Al4 Cu8 Er1 (I4/mmm) was studied in r²SCAN, where its conventional cell volume (26 atoms) equals 355.2 Å³.
Cu3 Sc1 Y2 (P4/mmm) was studied in GGA-PBEsol, where its cell volume (6 atoms) equals 113.1 Å³.